DFT results

Within HSEsol, monoclinic bismuth iron molybdate is found to have a cell volume V of 966.2 Å³ and a number of atoms in the cell of 72.